{"formula": "tetragonal mercury zinc selenide (Hg2ZnSe3)", "sg": "I-4m2, tetragonal", "xc": "PET-OMat-S+D3(BJ) (machine-learned potential)", "volume of the unit cell [Å³]": 324.8, "number of atoms in the cell": 12}
{"formula": "monoclinic PdP4S5", "sg": "Cm, monoclinic", "xc": "r²SCAN+rVV10", "unit cell volume (Z = 2) [Å³]": 473.8}
{"formula": "rhombohedral ZrSi4C5", "sg": "R3m, rhombohedral", "xc": "MACE-MPA-0 (machine-learned potential)", "unit-cell volume (hexagonal axes) [Å³]": 350.9, "number of formula units Z": 3}
{"formula": "monoclinic WO2", "sg": "P2_1/c, monoclinic", "xc": "PBE+D3", "unit cell volume (12 atoms) [Å³]": 134.3}
{"formula": "rhombohedral cesium holmium sulfide (CsHoS2)", "sg": "R-3m, rhombohedral", "xc": "r²SCAN+rVV10", "unit cell volume (hexagonal axes) [Å³]": 338.5, "number of atoms in the cell": 12, "volume per atom [Å³]": 28.21}
{"formula": "cubic manganese uranium fluoride (MnUF6)", "sg": "Fm-3m, cubic", "xc": "r²SCAN+U", "cell volume [Å³]": 632.6, "number of atoms in the cell": 32}
{"formula": "tetragonal Cs-Pt-Pb compound CsPtPb4", "sg": "I4/mcm, tetragonal", "xc": "DFT (r2SCAN)", "volume of the conventional unit cell (Z = 4) [Å³]": 850.8}
{"formula": "C24H16N2", "sg": "P21/c", "xc": "r²SCAN+rVV10", "volume of the unit cell (84 atoms) [Å³]": 762.7, "volume per atom [Å³]": 9.080}
{"formula": "tetragonal Zr-Mo compound Zr7Mo", "sg": "P4/mmm, tetragonal", "xc": "hybrid DFT (HSE06)", "cell volume V (Z = 1) [Å³]": 178.1}
{"formula": "tetragonal thallium barium chloride (Tl2BaCl4)", "sg": "I4/mmm, tetragonal", "xc": "r²SCAN+rVV10", "volume of the unit cell (Z = 4) [Å³]": 833.3, "volume per atom [Å³]": 29.76}
{"formula": "trigonal scandium carbide (Sc2C)", "sg": "P-3m1, trigonal", "xc": "DFT-PBEsol", "cell volume (Z = 1) [Å³]": 52.65, "volume per atom [Å³]": 17.55}
{"formula": "tetragonal Hf-Ni-Pd-Al compound HfNiPdAl", "sg": "P4/nmm, tetragonal", "xc": "DFT (r2SCAN)", "volume of the conventional unit cell [Å³]": 120.2, "number of atoms in the cell": 8, "volume per atom [Å³]": 15.02}